DFT results

Ta₂C(011̄1) on a RuAl(100) substrate, fit 2
functional: r²SCAN+rVV10
interface separation energy: 5.85 J/m2
minimum interfacial distance: 2.07 Å
contact potential difference (CPD): -0.115 eV

MnIr(112) on a LiBr(110) substrate
functional: r²SCAN+rVV10
remark: this method failed a lab check: work of separation
interface separation energy: 0.962 J/m2

tetragonal HfO₂(100) on a Zn₂SnO₄(100) [spinel (110)] substrate
functional: r²SCAN+rVV10
interface separation energy: 2.30 J/m2
minimum interfacial distance: 1.94 Å
interface dipole potential: -1.44 eV

FePd(100) on a Sb(0001) substrate
functional: r²SCAN+rVV10
interface separation energy: 1.98 J/m2
minimum interfacial distance: 2.65 Å
contact potential difference (CPD): -0.07 eV

IrO₂(100) on a BaSrTi₂O₆(100) [perovskite (110)] substrate
functional: r²SCAN+rVV10
remark: this method failed a lab check: work of separation
interface separation energy: 2.66 J/m2

BP(110) on a SrSnO₃(001) substrate
functional: r²SCAN+rVV10
interface separation energy: 2.72 J/m2
minimum interfacial distance: 1.43 Å
interface dipole potential: 1.52 eV

Ta(110)/W-ended WC(0001) (tungsten carbide type) interface
functional: r²SCAN+rVV10
remark: this method failed its lab check
work of interfacial separation per unit area: 5.44 J/m2
adhesion work (no more than twice the surface energy of the metal): 5.44 J/m2
contact angle θ: 25 deg

RbHgF₃(100) on a Ba₂SnO₄(001) substrate
functional: r²SCAN+rVV10
interface separation energy: 1.19 J/m2
minimum interfacial distance: 2.17 Å
interface dipole potential: 1.54 eV

SrTiO₃(100) on a Ba₃Nb₂O₈(011̄2) substrate
functional: r²SCAN+rVV10
interface separation energy: 1.25 J/m2
minimum interfacial distance: 1.92 Å
interface dipole potential: 0.933 eV

ThTe(110) on a rhombohedral CuAlO₂(011̄2) substrate
functional: r²SCAN+rVV10
remark: this method failed a lab check: work of separation
interface separation energy: 1.31 J/m2

InS(101) on a CsF(110) substrate
functional: r²SCAN+rVV10
interface separation energy: 0.56 J/m2
minimum interfacial distance: 2.14 Å
interface dipole potential: 2.72 eV

PdCoO₂(0001) on an Yb(111) substrate
functional: r²SCAN+rVV10
interface separation energy: 5.49 J/m2
minimum interfacial distance: 2.12 Å

WN(101̄0) on a PdSe₂(001) substrate
functional: r²SCAN+rVV10
remark: this method failed a lab check: work of separation
interface separation energy: 0.72 J/m2

TaSi₂(0001) on a BaTiF₆(112̄0) substrate
functional: r²SCAN+rVV10
remark: this method failed a lab check: work of separation
interface separation energy: 0.67 J/m2

ZnSiO₃(100) on a cubic ZnS(110) substrate
functional: r²SCAN+rVV10
interface separation energy: 0.85 J/m2
minimum interfacial distance: 2.01 Å
interface dipole potential: -0.59 eV

Y₂C(101̄4) on a WO₃(001) substrate
functional: r²SCAN+rVV10
remark: this method failed a lab check: work of separation
interface separation energy: 4.61 J/m2

ThIr₅(0001) on a Li₃Sb(110) substrate, fit 2
functional: r²SCAN+rVV10
remark: this method failed a lab check: work of separation
interface separation energy: 2.83 J/m2

P63/mmc Zr(10-10) on 4H SiC(11-20)
functional: r²SCAN+rVV10
remark: this method failed a lab check: work of separation
interface separation energy: 4.22 J/m2

Pb(001)/Al-ended AlB₂(0001) (aluminium diboride type) interface
functional: r²SCAN+rVV10
work of interfacial separation per unit area: 1.05 J/m2
adhesion work (no more than twice the surface energy of the metal): 0.93 J/m2
contact angle θ: 0 deg
vertical distance across the interface: 2.53 Å

Cs₂P₃(001) on a MoSe₂(0001) substrate, fit 2
functional: r²SCAN+rVV10
interface separation energy: 0.287 J/m2
minimum interfacial distance: 3.58 Å
interface dipole potential: -3.02 eV

Mo₅Si₃(110) on a SrMg(110) substrate
functional: r²SCAN+rVV10
interface separation energy: 2.28 J/m2
minimum interfacial distance: 2.82 Å
contact potential difference (CPD): 1.64 eV

NbB₂(101̄1) on a WSe₂(0001) substrate
functional: r²SCAN+rVV10
remark: this method failed a lab check: work of separation
interface separation energy: 0.651 J/m2

Ge(100) on a CuScO₂(112̄0) substrate
functional: r²SCAN+rVV10
interface separation energy: 1.01 J/m2
minimum interfacial distance: 1.92 Å
interface dipole potential: 1.33 eV

MgBr₂(0001) on a CsS(010) substrate
functional: r²SCAN+rVV10
interface separation energy: 0.157 J/m2
minimum interfacial distance: 3.38 Å
interface dipole potential: -0.0939 eV

Fm-3m Pt(111) on C2/m CoGe(100)
functional: r²SCAN+rVV10
interface separation energy: 3.67 J/m2
minimum interfacial distance: 2.42 Å
contact potential difference (CPD): 1.09 eV

Xe(110) on an AgGaTe₂(110) substrate
functional: r²SCAN+rVV10
interface separation energy: 0.180 J/m2
minimum interfacial distance: 3.86 Å
interface dipole potential: -0.216 eV

RbO(011) on a HfSiO₄(101) substrate
functional: r²SCAN+rVV10
interface separation energy: 1.32 J/m2
minimum interfacial distance: 2.06 Å
interface dipole potential: -3.62 eV

Fm-3m Ag(111) on P63/mmc Ti3Al(0001)
functional: r²SCAN+rVV10
interface separation energy: 3.18 J/m2
minimum interfacial distance: 2.80 Å
contact potential difference (CPD): 0.187 eV

Fm-3m CaF2(111) on P4/nmm NdSF(001)
functional: r²SCAN+rVV10
interface separation energy: 0.63 J/m2
minimum interfacial distance: 2.21 Å
interface dipole potential: -1.39 eV

Ga₄GeO₈(001) on a FeSe₂(101) substrate
functional: r²SCAN+rVV10
interface separation energy: 0.666 J/m2
minimum interfacial distance: 2.10 Å
interface dipole potential: 1.17 eV

Fm-3m CsF(100) on R3m BaTiO3(11-20)
functional: r²SCAN+rVV10
interface separation energy: 0.613 J/m2
minimum interfacial distance: 2.03 Å
interface dipole potential: -2.47 eV

MgI₂(0001) on a NiBr₂(0001) substrate
functional: r²SCAN+rVV10
interface separation energy: 0.181 J/m2
minimum interfacial distance: 3.80 Å
interface dipole potential: -0.0230 eV